{"formula": "Al4SnRhSc", "sg": "P4/mmm, No. 123", "xc": "PBEsol+DMFT", "electronic heat capacity coefficient [mJ/(mol K²)]": 5.481}
{"formula": "Mg3Tl5Br12", "sg": "P-62m, No. 189", "xc": "r²SCAN+rVV10", "formation energy relative to the convex hull [meV atom⁻¹]": 41, "crystal binding energy relative to isolated atoms [eV/atom]": 2.98, "total density of states (TDOS) at EF [per eV per atom]": 0.31, "bare Sommerfeld coefficient [mJ/(mol K²)]": 14.6, "density ρ [g cm⁻³]": 5.72, "energy of formation including the spin-orbit interaction [eV/atom]": -1.191}
{"formula": "Co8Y3La", "sg": "R3m, No. 160", "xc": "r2SCAN meta-GGA", "formation energy relative to the convex hull [meV atom⁻¹]": 97, "crystal binding energy relative to isolated atoms [eV/atom]": 4.54, "total density of states (TDOS) at EF [per eV per atom]": 0.61, "bare Sommerfeld coefficient [mJ/(mol K²)]": 17.2, "density ρ [g cm⁻³]": 7.70}
{"formula": "Mg0.38Al0.31Si0.31O1.465 glass", "xc": "r²SCAN+rVV10", "remark": "a learned potential made the glass", "lattice vibrational entropy at 300 K [k_B per atom]": 1.74, "ZPE [meV atom⁻¹]": 90.4}
{"formula": "MgCu12Ca3O16", "sg": "Fm-3, No. 202", "case": "element: Mg", "xc": "r²SCAN, harmonic, at constant volume", "r2SCAN harmonic phonon heat capacity at 298 K [J/(mol K)]": 643}
{"formula": "Pd2Te", "sg": "P63/mmc, No. 194", "xc": "PBEsol+DMFT", "electronic heat capacity coefficient [mJ/(mol K²)]": 4.263}
{"formula": "Zr2TeSe2", "sg": "C2/c", "xc": "r2SCAN meta-GGA", "formation energy relative to the convex hull [meV atom⁻¹]": 86, "crystal binding energy relative to isolated atoms [eV/atom]": 5.08, "total density of states (TDOS) at EF [per eV per atom]": 0.57, "bare Sommerfeld coefficient [mJ/(mol K²)]": 6.70, "density ρ [g cm⁻³]": 6.26, "energy of formation including the spin-orbit interaction [eV/atom]": -1.336}
{"formula": "AgK3Se4", "sg": "Immm, No. 71", "xc": "r²SCAN+rVV10", "formation energy relative to the convex hull [meV atom⁻¹]": 84, "crystal binding energy relative to isolated atoms [eV/atom]": 2.91, "total density of states (TDOS) at EF [per eV per atom]": 0.47, "bare Sommerfeld coefficient [mJ/(mol K²)]": 8.80, "density ρ [g cm⁻³]": 3.64}
{"formula": "omeiite (OsAs2)", "sg": "Pnnm, No. 58", "xc": "r2SCAN meta-GGA", "vibrational contribution to the entropy at 50 K [J/(mol K)]": 4.5, "vibrational contribution to the entropy at 100 K [J/(mol K)]": 22.2, "vibrational contribution to the entropy at 200 K [J/(mol K)]": 58.5, "vibrational contribution to the entropy at 298 K [J/(mol K)]": 84.9, "vibrational contribution to the entropy at 600 K [J/(mol K)]": 135.0, "vibrational contribution to the entropy at 1000 K [J/(mol K)]": 172.5}
{"formula": "NiHf6As2", "sg": "P-62m, No. 189", "case": "on the lattice of Ti6NiAs2", "xc": "PBEsol+DMFT", "electronic heat capacity coefficient [mJ/(mol K²)]": 13.995}
{"formula": "Al3Au2PtZr3", "sg": "P-62m, No. 189", "xc": "r2SCAN meta-GGA", "formation energy relative to the convex hull [meV atom⁻¹]": 0.0, "crystal binding energy relative to isolated atoms [eV/atom]": 5.38, "total density of states (TDOS) at EF [per eV per atom]": 0.32, "bare Sommerfeld coefficient [mJ/(mol K²)]": 6.84, "density ρ [g cm⁻³]": 9.55, "energy of formation including the spin-orbit interaction [eV/atom]": -0.923}
{"formula": "NiHfP", "sg": "Pnma, No. 62", "case": "(010) surface, 7.3 Å film", "xc": "PBEsol+DMFT", "electronic heat capacity coefficient [mJ/(mol K²)]": 7.329}